Computed values

Q: What does r2SCAN give for an isolated Ga solute atom in YNi₂Ge₂ (I4/mmm) (remark: it replaces Ge)?
A: The E_sol at the solubility limit is 0.29 eV and the change in volume on solute incorporation is 0.2 Å³ per solute atom.

Task: estimate the r2SCAN result for an isolated Cu solute atom in Ni₂P (P6̄2m) (remark: it replaces P).
Answer: E_sol at the solubility limit 0.29 eV and change in volume on solute incorporation 0.2 Å³ per solute atom

Task: estimate the r2SCAN result for an isolated Cu solute atom in Ru₄Al₃B₂ (P4/mmm) (remark: it replaces Al).
Answer: E_sol at the solubility limit 0.31 eV and change in volume on solute incorporation -1.0 Å³ per solute atom

Task: estimate the r2SCAN result for a dilute Au solute in tetragonal WSi2 (I4/mmm) (remark: it replaces Si).
Answer: E_sol at the solubility limit 2.41 eV and change in volume on solute incorporation 7.7 Å³ per solute atom

Task: estimate the r2SCAN result for an isolated Cu solute atom in Re₃As₇ (Im3̄m) (remark: it replaces As).
Answer: E_sol at the solubility limit -1.08 eV and change in volume on solute incorporation -8.0 Å³ per solute atom

Q: What does r2SCAN give for a dilute Ga solute in BaNi2Si (Pmmn) (remark: it replaces Si)?
A: The E_sol at the solubility limit is 0.03 eV and the change in volume on solute incorporation is 3.5 Å³ per solute atom.

Task: estimate the r2SCAN result for an isolated Cr solute atom in MnCu₃ (Pm3̄m) (remark: it replaces Cu).
Answer: E_sol at the solubility limit 0.00 eV, change in volume on solute incorporation 1.2 Å³ per solute atom and impurity magnetic moment 3.1 μB

Q: What does r2SCAN give for an isolated S solute atom in Nb₃Cr₃N (Fd3̄m) (remark: it replaces Cr)?
A: The E_sol at the solubility limit is 1.22 eV and the change in volume on solute incorporation is -2.1 Å³ per solute atom.